[PBEsol] intermetallic HfAu₂Al in P6₃/mmc: minimum optical phonon frequency ω_min at the Γ point (imaginary modes negative) = 60.75 1/cm
[r2SCAN] CuAlGaS₃Br in Cm, under +1.5% shear between [001] and [010]: minimum optical phonon frequency ω_min at the Γ point (imaginary modes negative) = 54.30 1/cm, one-third of the trace of the high-frequency dielectric tensor = 5.379, isotropically averaged refractive index n(λ → ∞) = 2.319
[r2SCAN+D3(BJ)] shcherbinaite (V₂O₅), +1.5% isotropic strain within the (100) plane: minimum optical phonon frequency ω_min at the Γ point (imaginary modes negative) = 68.17 1/cm, one-third of the trace of the high-frequency dielectric tensor = 5.061, isotropically averaged refractive index n(λ → ∞) = 2.250 [expt.: unstrained V2O5 (Pmmn): electronic permittivity 4, refractive index 2.42]
[MACE-MPA-0+D3(BJ) (machine-learned potential)] ZnAl₂GeO₆ in P-3m1: minimum optical phonon frequency ω_min at the Γ point (imaginary modes negative) = 65.26 1/cm
[MACE-MPA-0 (machine-learned potential)] ZnCN₂ in I-42d: minimum optical phonon frequency ω_min at the Γ point (imaginary modes negative) = 56.87 1/cm
[PBEsol] manganese hafnium nitride (MnHfN₂) in P3m1: minimum optical phonon frequency ω_min at the Γ point (imaginary modes negative) = 182.8 1/cm
[r2SCAN] magnesium lanthanum titanium oxide (MgLa₂TiO₆) in R-3: minimum optical phonon frequency ω_min at the Γ point (imaginary modes negative) = -28.23 1/cm, one-third of the trace of the high-frequency dielectric tensor = 4.851, isotropically averaged refractive index n(λ → ∞) = 2.202, birefringence Δn (ne − no) = -0.063
[PET-OMAD-S (machine-learned potential)] SiSe₂ in I-42d: minimum optical phonon frequency ω_min at the Γ point (imaginary modes negative) = 64.26 1/cm, mean κ_lat (T = 300 K) = 3.199 W/m·K, lattice thermal conductivity κ⊥ (normal to c) at 300 K = 2.920 W/m·K, lattice thermal conductivity κL along c at 300 K = 3.756 W/m·K, directionally averaged lattice thermal conductivity at 300 K without isotope scattering = 3.300 W/m·K